DFT results

Formula; Symmetry; Functional; ΔHf [eV/atom]
Sr2NiPt4Si3; P-4m2; r²SCAN; -0.85
ReTe2; P-1; HSE06+D3; -0.17